Computed values

rock salt AlN
functional: GGA-PBEsol
cell volume (Z = 4): 66.38 Å³

Li4PaNp3S8 (space group R-3m)
functional: r²SCAN
volume of the unit cell (hexagonal axes, 48 atoms): 1020 Å³

rock salt HgTe (space group Fm-3m, #225)
functional: r²SCAN
unit-cell volume: 225.9 Å³
number of formula units Z: 4

CHf₂N₃Nb₂ (space group Cmmm, #65)
functional: GAM
cell volume V: 183.3 Å³
number of atoms in the cell: 16

B₂Mn₂Rh₅Zn (space group P4/mbm, #127)
functional: r²SCAN
unit cell volume: 248.8 Å³
number of atoms in the cell: 20
volume per atom: 12.44 Å³

BiCO₃ (space group R3m, #160)
functional: rev-vdW-DF2
cell volume (hexagonal axes, 30 atoms): 426.3 Å³

Bi₃Cl₃MoO₆ (space group C2/m, #12)
functional: r2SCAN+D4
cell volume V: 898.0 Å³
number of formula units Z: 4

ZrTiGe2Si2 (space group C2)
functional: PET-OMAD-S (machine-learned potential)
volume of the unit cell (12 atoms): 190.3 Å³

GeSeTh (space group I4/mmm, #139)
functional: GGA-PBEsol
cell volume V (12 atoms): 280.0 Å³

HgP₂ (space group Pna2₁, #33)
functional: r²SCAN
unit cell volume: 276.8 Å³
number of atoms in the cell: 12

CdPb₃SSe₂Te (space group Cm, #8)
functional: HSE
unit cell volume (16 atoms): 513.8 Å³

MoSi₂Ti (space group Pmm2, #25)
functional: GGA-PBEsol
conventional cell volume (Z = 1): 57.42 Å³

Pt₅SnY₁₀ (space group P4/nbm, #125)
functional: r²SCAN
volume of the unit cell: 800.0 Å³
number of formula units Z: 2

CInLu₃ (space group Pm-3m, #221)
functional: r²SCAN
volume of the conventional unit cell: 107.6 Å³
number of atoms in the cell: 5

Cu₃Pd₅Sn₃ (space group Cm, #8)
functional: HSE
conventional cell volume (22 atoms): 345.2 Å³

Ge₃O₄Sn (space group P1, #1)
functional: r2SCAN+rVV10
volume of the unit cell: 130.6 Å³
number of formula units Z: 1

AlAs₄BIn₂ (space group Pmm2, #25)
functional: r²SCAN
unit cell volume (Z = 1): 183.2 Å³

YNiHgSn2 (space group I-4m2)
functional: SOGGA
unit-cell volume (10 atoms): 215.8 Å³

CN₂Sn (space group Ima2, #46)
functional: GGA-PBEsol
volume of the conventional unit cell: 167.6 Å³
number of atoms in the cell: 16
volume per atom: 10.47 Å³

PtSnZn (space group F-43m, #216)
functional: r²SCAN
unit cell volume: 234.2 Å³
number of atoms in the cell: 12

BaMnSn₂ (space group I4/mmm, #139)
functional: PET-OMat-S (machine-learned potential)
volume of the unit cell: 507.8 Å³
number of atoms in the cell: 16
volume per atom: 31.74 Å³

I₆K₂Re (space group P2₁/c, #14)
functional: r2SCAN+rVV10
volume of the unit cell: 688.9 Å³
number of formula units Z: 2
volume per atom: 38.27 Å³

Ca₅Co₂Hg (space group I4/mcm, #140)
functional: GGA-PBE
unit cell volume (32 atoms): 881.0 Å³

Ni₂SbV (space group Cmcm, #63)
functional: r²SCAN
unit-cell volume: 257.4 Å³
number of formula units Z: 4
volume per atom: 16.09 Å³

LaYAl (space group I4mm)
functional: r²SCAN
unit cell volume: 176.0 Å³
number of formula units Z: 2
volume per atom: 29.33 Å³

CsRbI2Cl12 (space group R-3m)
functional: SCAN
cell volume V (hexagonal axes, 48 atoms): 1494 Å³
volume per atom: 31.13 Å³

HfPtS₃Te (space group P3m1, #156)
functional: r2SCAN+rVV10
conventional cell volume (6 atoms): 135.1 Å³

O₃PbZr (space group Imma, #74)
functional: r²SCAN
cell volume (Z = 4): 283.0 Å³

AgCuSe₄Tl₂ (space group I-42m, #121)
functional: GGA-PBEsol
unit cell volume: 427.3 Å³
number of formula units Z: 2

Ge₅Sn₃ (space group P-43m, #215)
functional: DFT-LDA
unit-cell volume: 214.0 Å³
number of formula units Z: 1
volume per atom: 26.75 Å³

B₄Mo₃Sc (space group Pmm2, #25)
functional: r²SCAN
unit cell volume: 86.24 Å³
number of atoms in the cell: 8
volume per atom: 10.78 Å³

InFeCl6 (space group P-1)
functional: GGA-PBEsol
unit cell volume (8 atoms): 179.5 Å³
volume per atom: 22.44 Å³